Compound  Symmetry  System  Functional  Remark  Result  experiment
Co2Si  Fm-3m, no. 225  biaxially strained by +1% in the (001) plane  DFT (r2SCAN)  -  density 6.724 g/cm³; mean distance to the nearest neighbour 2.271 Å; shortest distance from Si to its first shell of neighbours 2.271 Å; longest distance from Si to its first shell of neighbours 2.271 Å; strain normal to the (001) plane -0.987 %  unstrained Co2Si (Pnma): density 7.46 g/cm³ (X-ray)
Ba2CaWN4  Fddd, no. 70  -  DFT (r2SCAN)  -  mean on site force constant (Ba) 79 N/m; mean on site force constant (Ca) 133 N/m; mean on site force constant (W) 813 N/m; mean on site force constant (N) 215 N/m  -
Na3Bi2SbS6  C2/m, no. 12  -  DFT (r2SCAN)  -  energy above hull 22 meV/atom; cohesive energy 3.17 eV/atom; density 4.71 g/cm³; formation energy with spin-orbit coupling -0.769 eV/atom  -
FePt2Ni  P4/mmm, no. 123  biaxially strained by +1.5% in the (001) plane  DFT (LDA)  -  density of states within about 0.2 eV of the Fermi level 0.940 states/eV per atom; mean Fermi velocity 2.997 10⁵ m/s; spin polarisation near the Fermi level -56.35 %; largest spin moment on one atom 3.081 μB  -
TlCu3In6SiTe13  R3, no. 146  -  r2SCAN+rVV10  -  density 5.87 g/cm³; energy above competing phases 42 meV/atom; cohesive energy 3.14 eV/atom  -
HgSe3  C2, no. 5  temperature: 300  Boltzmann equation in r2SCAN+rVV10  -  mean lattice thermal conductivity at 300 K by the Boltzmann equation in r2SCAN 0.81 W/(m K); lattice thermal conductivity in its worst direction at 300 K by the Boltzmann equation in r2SCAN 0.68 W/(m K); ratio of the best direction's lattice thermal conductivity to the worst's at 300 K by the Boltzmann equation in r2SCAN 1.55; mean width of the phonons, as a share of their frequency, at 300 K by the Boltzmann equation in r2SCAN 3.12 %; share of the lattice thermal conductivity that is tunnelling between modes at 300 K by the Boltzmann equation in r2SCAN 9.60 %  -
Cs2AgYBr6  Fm-3m, no. 225  -  r2SCAN+rVV10  -  nearest neighbours (Y–Br) 2.77 Å; nearest neighbours (Ag–Br) 2.81 Å; nearest neighbours (Cs–Br) 3.94 Å  -
monoclinic HfO2  P21/c  vacancy of Hf next to interstitial H  hybrid DFT (HSE06)  the host may rearrange around v_Hf–H_i(+1); the host may rearrange around v_Hf–H_i(0)  transition level above valence band (+1/0) 1.13 eV; transition level below conduction band (+1/0) 4.56 eV  -